Computed values

Within DFT-r2SCAN, ordered Zr$_{0.5}$Ti$_{0.5}$O$_2$ (P2/c) is found to have a unit cell volume of 127.6 Å³, a number of atoms in the cell of 12 and a volume per atom of 10.63 Å³.
Within DFT-r2SCAN, Ta$_{18}$WGe$_{11}$ (C2) is found to have a volume of the unit cell (Z = 2) of 999.6 Å³.
Within r2SCAN+rVV10, cobaltous sulfide (F$\bar{4}$3m) is found to have a conventional cell volume (Z = 4) of 118.4 Å³.
Cu$_3$AsS$_4$ (Pc) was studied in DFT-r2SCAN, where its unit cell volume (Z = 2) equals 293.0 Å³ and its volume per atom equals 18.31 Å³.
Nb$_3$Ir$_4$Al$_2$Sb$_3$ (P$\bar{4}$3m) was studied in r2SCAN+rVV10, where its unit cell volume (Z = 1) equals 229.2 Å³.
Within DFT-r2SCAN, Al2BPAs2 (P3m1) is found to have a unit-cell volume (Z = 1) of 114.8 Å³.
Within DFT-HSE06, SrCaPd$_2$In$_4$Si$_2$ (C2) is found to have a unit cell volume of 446.5 Å³ and a number of formula units Z of 2.
K2S (Fm-3m) was studied in DFT-PBEsol, where its unit cell volume (Z = 4) equals 391.6 Å³ and its volume per atom equals 32.64 Å³.